Calculations on Hf2ZrGeO8 (space group Amm2) with SevenNet-l3i5 (machine-learned potential) yield a cell volume of 272.4 Å³ and a number of atoms in the cell of 24. With r²SCAN+rVV10, we obtain for mercury peroxide (space group C2/m) a cell volume (Z = 2) of 85.38 Å³. With DFT-PBE, we obtain for Na4Au2SbAs (space group Amm2) a cell volume of 398.7 Å³ and a number of atoms in the cell of 16. Calculations on Sc2InN3 (space group Amm2) with DFT (r2SCAN) yield a cell volume (Z = 24) of 1842 Å³ and a volume per atom of 12.79 Å³. Calculations on BiInS3 (space group Pnma) with rev-vdW-DF2 yield a cell volume (20 atoms) of 483.6 Å³. Calculations on Pt (space group Fm-3m) with hybrid DFT (HSE06) yield a cell volume (4 atoms) of 60.55 Å³. Calculations on magnesium bromide (space group Fm-3m) with rVV10 yield a cell volume (12 atoms) of 319.6 Å³. With DFT (r2SCAN), we obtain for NiPt2Zn (space group Pmmm) a cell volume (4 atoms) of 54.72 Å³. Calculations on Li2GeTe3 (space group Imm2) with PET-OMAD-S+D3(BJ) (machine-learned potential) yield a cell volume of 332.9 Å³ and a number of atoms in the cell of 12. With DFT-PBEsol, we obtain for Hf3ZrO8 (space group I-42m) a cell volume (24 atoms) of 262.6 Å³ and a volume per atom of 10.94 Å³. Calculations on InSnSb (space group P63mc) with PET-MAD-S 1.6 (machine-learned potential) yield a cell volume of 182.3 Å³ and a number of formula units Z of 2. With DFT-PBEsol, we obtain for rock-salt lithium chloride (space group Fm-3m) a cell volume of 129.6 Å³ and a number of atoms in the cell of 8. Calculations on MgHfH3 (space group Cmcm) with DFT-PBEsol yield a cell volume of 201.2 Å³ and a number of atoms in the cell of 20. Calculations on BiNi2O4 (space group Fd-3m) with DFT (r2SCAN) yield a cell volume of 668.6 Å³ and a number of formula units Z of 8. With hybrid DFT (HSE06), we obtain for ZnMnS2 (space group Pmc21) a cell volume of 168.8 Å³ and a number of formula units Z of 2. Calculations on Hf2MnPd (space group Fm-3m) with DFT (LDA) yield a cell volume of 253.9 Å³ and a number of formula units Z of 4.